Calculated properties

A neutral Se vacancy (VSe) in ordered WSe$_{0.5}$S$_{1.5}$ in #6 (Se-rich regime) was studied in r²SCAN+rVV10, where its formation energy equals 2.78 eV.
Neutral O in an interstitial position (O$_{i}$) in Hf$_2$Rh$_6$C in #225 (36-atom cell, μ$_i$ = μ$_i$(pure element)) was studied in MACE-MPA-0 (machine-learned potential), where its formation energy equals -0.36 eV.
Within r²SCAN+rVV10, a neutral Ga vacancy (VGa) in ordered GaTe$_{0.5}$Se$_{0.5}$ in #160 (Ga-rich regime) is found to have a formation energy of 1.97 eV.
Within r²SCAN, a neutral Nb antisite on the Sn site (NbSn) (site 1 of 2) in a sheet of NbSn$_3$S$_8$ (36-atom cell, μ$_i$ = μ$_i$(pure element)) is found to have a formation energy of -2.12 eV.
Within PET-MAD-S 1.6 (machine-learned potential), a neutral Hf antisite on the Al site (HfAl) (site 1 of 2) in Hf$_2$Zr$_2$Al$_3$ in #65 (28-atom cell, μ$_i$ = μ$_i$(pure element)) is found to have a formation energy of 1.82 eV.
A neutral Zn vacancy (VZn) in Pd$_5$Zn in #189 (Pd-rich case, periodic cell with 36 atoms) was studied in SevenNet-0 (machine-learned potential), where its formation energy equals 1.04 eV.
Within mBEEF, a neutral Hf vacancy (VHf) (site 1 of 2) in Hf$_2$Pt$_3$Pd$_3$ in #194 (32-atom cell, μ$_i$ = μ$_i$(pure element)) (remark: doubtful: it includes the strain energy of another functional's geometry) is found to have a formation energy of 6.63 eV.
A neutral Zn-on-Mg antisite in Mg3ZnO4 in P-43m (32-atom cell, from the pure elements) was studied in PBEsol+D3(BJ) (remark: doubtful: it includes the strain energy of another functional's geometry), where its formation energy equals 2.42 eV.